Calculated properties

Ba2CdAs2 (Cmc2_1) was studied in r²SCAN+rVV10, where its switching barrier upper bound equals 90.8 meV/atom, its polar well depth upper bound equals 90.8 meV/atom, its ideal switching field upper bound equals 70.2 MV/cm and its non-polar reference's energy above the crystal equals 90.8 meV/atom.